{"compound": "Cu3FeS4", "space_group": "P3m1", "method": "HSE06", "ρ [g/cm^3]": 4.31, "ΔE vs. competing phases [meV per atom]": 31, "experiment": "Cu3FeS4 (idaite): density = 4.2 g/cm³ (specific gravity)"}
{"compound": "spinel ZnSc2O4", "method": "r2SCAN", "ρ [g/cm^3]": 4.38, "ΔE vs. competing phases [meV per atom]": 41, "E_coh [eV atom⁻¹]": 6.17}
{"compound": "C4H10CuIN2", "space_group": "No. 12", "method": "r2SCAN+rVV10", "ρ [g/cm^3]": 2.64}
{"compound": "silicon calcium oxynitride glass (Ca/(Si+Ca) = 0.21, N/(N+O) = 0.36)", "method": "r2SCAN+rVV10", "remark": "a learned potential made the glass", "mass density [g/cm^3]": 2.757, "Young's modulus E [GPa]": 110, "average cation coordination": 4.43, "average distance between bonded atoms [Å]": 1.898, "per-atom formation energy [eV atom⁻¹]": -2.32}